DFT results

K₂Cu₂Br₅ (#46)
functional: r2SCAN+rVV10
energy above the hull (EAH): 20 meV per atom
E_coh per atom: 3.03 eV atom⁻¹
density of states at the Fermi level: 0.38 per eV per atom
band-structure Sommerfeld coefficient γ_band: 8.01 mJ/(mol K²)
density: 3.89 g/cm³

ZrTiIr (#62)
functional: r²SCAN
energy above the hull (EAH): 24 meV per atom
E_coh per atom: 6.65 eV atom⁻¹
density of states at the Fermi level: 0.75 per eV per atom
band-structure Sommerfeld coefficient γ_band: 5.28 mJ/(mol K²)
density: 9.98 g/cm³
formation energy E_f calculated with spin–orbit coupling (SOC): -0.819 eV atom⁻¹